| Formula | Symmetry | Theory | Result |
|---|---|---|---|
| Zr2Sc | P6/mmm, No. 191 | DFT-r2SCAN | unscreened intraband plasma energy 3.92 eV; smallest eigenvalue of the unscreened plasma frequency tensor 3.45 eV; lowest volume plasmon energy Ep 8.38 eV; percentage of solar radiation absorbed by an opaque slab 42 %; luminous transmittance T_lum for a 10 nm thin film 17 %; spectral width of the indefinite-permittivity range 0.00 eV |
| Hf2MgScN | P4/mmm, No. 123 | DFT-r2SCAN | unscreened intraband plasma energy 4.05 eV; smallest eigenvalue of the unscreened plasma frequency tensor 3.97 eV; percentage of solar radiation absorbed by an opaque slab 49 %; luminous transmittance T_lum for a 10 nm thin film 26 %; spectral width of the indefinite-permittivity range 0.00 eV |
| LaPdCu4 | F-43m | DFT-r2SCAN | unscreened intraband plasma energy 4.15 eV; lowest volume plasmon energy Ep 9.81 eV; percentage of solar radiation absorbed by an opaque slab 41 %; luminous transmittance T_lum for a 10 nm thin film 26 %; average interband dielectric loss factor ε″ over the 800–2500 nm band 37 |
| IrNi2Hf2 | P4/mbm, No. 127 | DFT-r2SCAN | unscreened intraband plasma energy 3.88 eV; smallest eigenvalue of the unscreened plasma frequency tensor 3.56 eV; lowest volume plasmon energy Ep 14.39 eV; negative of the ratio of the real to the imaginary part of the permittivity at 633 nm 0.22; percentage of solar radiation absorbed by an opaque slab 41 %; luminous transmittance T_lum for a 10 nm thin film 29 % |
| Ni3Ca2Ge | P63/mmc, No. 194 | DFT-r2SCAN | unscreened intraband plasma energy 3.14 eV; smallest eigenvalue of the unscreened plasma frequency tensor 2.18 eV; lowest volume plasmon energy Ep 13.46 eV; negative of the ratio of the real to the imaginary part of the permittivity at 633 nm 0.43; percentage of solar radiation absorbed by an opaque slab 41 %; luminous transmittance T_lum for a 10 nm thin film 34 % |
| Sn3NiSr2 | Fmmm, No. 69 | DFT-r2SCAN | unscreened intraband plasma energy 3.04 eV; smallest eigenvalue of the unscreened plasma frequency tensor 2.05 eV; lowest volume plasmon energy Ep 11.61 eV; percentage of solar radiation absorbed by an opaque slab 55 %; luminous transmittance T_lum for a 10 nm thin film 34 %; spectral width of the indefinite-permittivity range 0.00 eV |
| Sc2MgRh | P4/mmm | DFT-r2SCAN | unscreened intraband plasma energy 4.19 eV; smallest eigenvalue of the unscreened plasma frequency tensor 3.44 eV; lowest volume plasmon energy Ep 11.51 eV; negative of the ratio of the real to the imaginary part of the permittivity at 633 nm 0.27; percentage of solar radiation absorbed by an opaque slab 43 %; luminous transmittance T_lum for a 10 nm thin film 35 % |
| Au3Cu4 | Immm, No. 71 | DFT-r2SCAN | unscreened intraband plasma energy 7.68 eV; smallest eigenvalue of the unscreened plasma frequency tensor 7.29 eV; negative of the ratio of the real to the imaginary part of the permittivity at 633 nm 1.1; percentage of solar radiation absorbed by an opaque slab 22 %; luminous transmittance T_lum for a 10 nm thin film 39 %; spectral width of the indefinite-permittivity range 0.00 eV |
| Nb4C2BiAs | P-6m2, No. 187 | DFT-r2SCAN | unscreened intraband plasma energy 4.38 eV; lowest volume plasmon energy Ep 20.38 eV; negative of the ratio of the real to the imaginary part of the permittivity at 633 nm 0.01; percentage of solar radiation absorbed by an opaque slab 41 %; luminous transmittance T_lum for a 10 nm thin film 21 %; spectral width of the indefinite-permittivity range 0.00 eV |
| AlVB4 | P6/mmm, No. 191 | DFT-r2SCAN | unscreened intraband plasma energy 4.21 eV; percentage of solar radiation absorbed by an opaque slab 44 %; luminous transmittance T_lum for a 10 nm thin film 21 %; average interband dielectric loss factor ε″ over the 800–2500 nm band 32 |
| Cs3PbBi2 | Ibam | r²SCAN+rVV10 | unscreened intraband plasma energy 1.54 eV; smallest eigenvalue of the unscreened plasma frequency tensor 0.58 eV; lowest volume plasmon energy Ep 0.58 eV; interband absorption edge 0.68 eV; width of the transparency window above the plasmon 0.10 eV; percentage of solar radiation absorbed by an opaque slab 67 % |
| CuNiMn2Sb2 | R3m, No. 160 | DFT-r2SCAN | unscreened intraband plasma energy 4.70 eV; lowest volume plasmon energy Ep 15.20 eV; percentage of solar radiation absorbed by an opaque slab 52 %; luminous transmittance T_lum for a 10 nm thin film 30 %; spectral width of the indefinite-permittivity range 0.00 eV; average interband dielectric loss factor ε″ over the 800–2500 nm band 9.8 |
| In3CuCa3Ge2 | P-62m, No. 189 | DFT-r2SCAN | unscreened intraband plasma energy 3.21 eV; smallest eigenvalue of the unscreened plasma frequency tensor 3.01 eV; lowest volume plasmon energy Ep 12.58 eV; percentage of solar radiation absorbed by an opaque slab 43 %; luminous transmittance T_lum for a 10 nm thin film 17 %; spectral width of the indefinite-permittivity range 0.00 eV |
| FeNi2Zn | Cmmm | DFT-r2SCAN | unscreened intraband plasma energy 6.06 eV; smallest eigenvalue of the unscreened plasma frequency tensor 5.73 eV; lowest volume plasmon energy Ep 12.11 eV; percentage of solar radiation absorbed by an opaque slab 36 %; luminous transmittance T_lum for a 10 nm thin film 20 %; spectral width of the indefinite-permittivity range 0.00 eV |
| Ni4SrB | P6/mmm, No. 191 | DFT-r2SCAN | unscreened intraband plasma energy 2.74 eV; smallest eigenvalue of the unscreened plasma frequency tensor 2.58 eV; lowest volume plasmon energy Ep 20.04 eV; negative of the ratio of the real to the imaginary part of the permittivity at 633 nm 0.15; percentage of solar radiation absorbed by an opaque slab 42 %; luminous transmittance T_lum for a 10 nm thin film 26 % |
| NbSc5N6 | C2/m, No. 12 | DFT-r2SCAN | unscreened intraband plasma energy 4.90 eV; smallest eigenvalue of the unscreened plasma frequency tensor 4.79 eV; lowest volume plasmon energy Ep 1.84 eV; width of the transparency window above the plasmon 0.00 eV; percentage of solar radiation absorbed by an opaque slab 51 %; luminous transmittance T_lum for a 10 nm thin film 80 % |